| compound | symmetry | system | theory | remark | result |
|---|---|---|---|---|---|
| Fm-3m Al(111) contact to P-3m1 MgBr$_2$(0001) | - | - | r2SCAN+rVV10 with HSE06 band edges | this method failed a lab check: a barrier's change between two metals on one substrate | electron barrier height 1.47 eV; hole barrier height 3.99 eV |
| RhIrZn6 | Pmm2 | - | r2SCAN | - | rhodium electric field gradient (V$_{zz}$) 1.33 ×10²¹ V/m² |
| CSi5 | R32 | - | GFN1-xTB (tight binding) | - | bulk modulus 105 GPa |
| Ce$_2$AgO$_2$Se$_2$ | P-4m2 | - | HSE06 | - | calculated single-spin-channel band gap 2.31 eV |
| Sb$_2$AsS$_4$Cl | C2/m | - | r2SCAN+rVV10 | - | S 3p electron count per atom (filled states) 4.5; sulfur 3p band centre (filled states only, valence band top at zero) -2.93 eV; Cl 3p electron count per atom (filled states) 5.5; chlorine 3p band centre (filled states only, valence band top at zero) -2.66 eV |
| MgCuO2 | Cmme | +3% uniaxial strain along [010], other dimensions held | r2SCAN | - | ⟨d$_{NN}$⟩ 2.036 angstrom; minimum first-shell coordination distance d$_{min}$ of Cu 1.945 angstrom; longest Cu bond length in the first coordination shell 2.118 angstrom |
| Cs$_2$Al$_2$O(AsO$_4$)$_2$ | P-1 | - | r2SCAN | - | formation energy relative to the convex hull 0.0 meV atom⁻¹; cohesive energy 4.91 eV per atom; ρ$_{calc}$ 3.83 g/cc |
| Zr$_3$Ir$_2$CuZnGa$_2$ | Amm2 | - | r2SCAN | - | CIELAB lightness L* 78; a* (CIELAB colour) 2; CIELAB b* 1; chroma C* 2 |
| Zr$_4$CoGa$_3$ | Pmm2 | - | r2SCAN | - | largest atomic magnetic moment 1.23 μB; net magnetization 0.00 T; abs((N_↑ − N_↓)/(N_↑ + N_↓)) at E$_F$ 0.00 %; energetic preference for ferromagnetism over the lowest-lying alternative ordering -35 meV per magnetic atom |
| Pb$_2$SnF$_8$ | C2/m | - | r2SCAN + spin-orbit coupling | - | hole-band spin splitting 0.00 meV; spin-splitting coefficient α$_{VB}$ 0.00 eV Å; spin-orbit-induced spin splitting in the conduction band 0.00 meV; spin-splitting coefficient α for conduction electrons 0.00 eV Å |
| GaN | - | C dopant on a Ga site neighboring F in an interstitial position | HSE06 | C_Ga–F_i can rearrange into a lower defect; F_i can rearrange into a lower defect | binding energy E$_b$ (positive if bound) for E$_F$ at midgap 1.51 eV; binding energy E$_b$ (positive if bound) for E$_F$ at the CBM 1.51 eV; binding energy E$_b$ (positive if bound) for neutral pair from neutral constituents 4.03 eV |
| SiN$_2$ | Pa-3 | at a temperature of 300 K | r2SCAN | - | median mean free path Λ of thermal energy carriers 180 nm; κ-weighted median phonon speed 8.6 km s⁻¹; median relaxation time of heat-carrying phonons 19 ps |
| Ag$_2$ZnSiTe$_4$ | I-4 | - | PBEsol | - | Debye temperature from elastic wave velocities 190.9 K |
| MnIr$_4$CuAl$_2$ | P4/mmm | - | GAM | - | mean atomic volume 13.7 A^3/atom |
| Cu3Cr4Se8 | Imm2 | - | r2SCAN | - | E$_f$ -0.64 eV per atom |
| SnSb$_2$Se$_5$ | P1 | - | r2SCAN + spin-orbit coupling | - | hole-band spin splitting 55 meV; spin-splitting coefficient α$_{VB}$ 0.28 eV Å; spin-orbit-induced spin splitting in the conduction band 96 meV |
| Rb$_2$(OH)Br | P2$_1$/m | - | r2SCAN+rVV10 | - | vibrational contribution to the free energy at 50 K 75 meV atom⁻¹; vibrational contribution to the free energy at 100 K 68 meV atom⁻¹; vibrational contribution to the free energy at 200 K 44 meV atom⁻¹; vibrational contribution to the free energy at 298 K 9 meV atom⁻¹; vibrational contribution to the free energy at 600 K -136 meV atom⁻¹; vibrational contribution to the free energy at 1000 K -383 meV atom⁻¹ |
| SrCuV$_2$O$_7$ | Pnma | - | r2SCAN+U | - | mean local plus induced spin moment per Cu atom 1 μB |
| RbMnP | P4/nmm | - | r2SCAN+rVV10 | - | net magnetic moment μ 0.00 μ_B/atom |
| Ru6NiCu2Al5 | P4mm | - | rev-vdW-DF2 | - | electronic density of states near the Fermi level (within about 0.4 eV) 0.923 states/eV per atom |
| Y$_{19}$ZrIn$_{12}$ | C2 | - | MS0 | - | electronic density of states near the Fermi level (within about 0.4 eV) 0.859 states/eV per atom |
| AgB | P-3m1 | - | r2SCAN | - | electronic density of states near the Fermi level (within about 0.2 eV) 0.325 states/eV per atom; avg. Fermi velocity v$_F$ 8.735 10⁵ m/s; ħω_p (directional average) 8.042 eV; bare in-plane plasma frequency ω$_p$,ab 8.673 eV; ω$_p$ ∥ c 6.601 eV; direction-averaged resistivity scaling figure of merit (ρ$_{0λ}$) 8.198 10⁻¹⁶ Ω m² |
| ZnAl2Se3Te | P1 | neutral Al vacancy (site 2 of 2), 35-atom cell | mTASK | - | net magnetic moment of the simulation cell (spin only) 0.995 μB; largest local spin magnetic moment μ$_{spin}$ 0.339 μB |
| Nb$_{12}$PtSn$_3$ | Pmmm | - | r2SCAN | - | Sn 5p electron count per atom (filled states) 2.8; occupied Sn 5p band center relative to the Fermi level -3.37 eV |
| Ni6SiSb | P4/mmm | - | HSE06 | - | bulk modulus 207 GPa |
| Ni$_2$Rh$_3$Pt$_3$ | Pmmm | - | r2SCAN | - | distance between the nearest nickel and rhodium atoms 2.66 angstrom; distance between the nearest rhodium and platinum atoms 2.67 angstrom |
| Rb$_2$NaInAs$_2$ | Ibam | - | r2SCAN+rVV10 | - | Rb 4p electron count per atom (filled states) 6.0; rubidium 4p band centre (filled states only, valence band top at zero) -11.95 eV; In 5s electron count per atom (filled states) 1.1; indium 5s band centre (filled states only, valence band top at zero) -5.38 eV; In 5p electron count per atom (filled states) 1.8; As 4s electron count per atom (filled states) 1.7 |
| Fm-3m TbTe(100)/P4$_2$/mnm SnO$_2$(100) junction | - | - | r2SCAN+rVV10 | this method failed a lab check: work of separation | separation work 2.69 J m-2 |
| Zn2Ge2AsP3 | C2 | - | r2SCAN + spin-orbit coupling | - | S$_{undoped}$(900 K) -68 μV/K |
| CaTi$_2$O$_4$ | Cmcm | at a temperature of 600 K | r2SCAN+U | - | lattice thermal conductivity (κ$_l$) along [100] 6.7 W/(m·K); b-axis lattice thermal conductivity 5.4 W/(m·K); phonon thermal conductivity parallel to c 5.2 W/(m·K) |
| ZrRuMnAl | F-43m | +1.6% uniaxial strain along [001] | PBEsol+DMFT | - | largest screened d-shell local moment in the paramagnetic phase 2.262 μB; maximum instantaneous local moment of a d shell 2.756 μB |
| Na$_4$HgAs$_2$ | R-3m | at a temperature of 300 K | r2SCAN+rVV10 | - | lattice thermal conductivity κ$_L$ of an individual 100 nm crystallite along the a axis 1.5 W/(m·K); lattice thermal conductivity κ$_L$ of an individual 100 nm crystallite along the b axis 1.5 W/(m·K); lattice thermal conductivity along the c axis within a single 100 nm grain 1.2 W/(m·K) |